At the r2SCAN level, Sc6BiAs2Te3 (#12) shows an average Bader volume of Sc of 12.1 Å^3, an average Bader volume of Bi of 38.1 Å^3, an average Bader volume of As of 32.1 Å^3 and an average Bader volume of Te of 38.1 Å^3.

According to r2SCAN, Au2Ge2Bi (#139) has an optical dielectric constant (real part, 633 nm) of -17 and an imaginary permittivity ε″ at 633 nm of 38.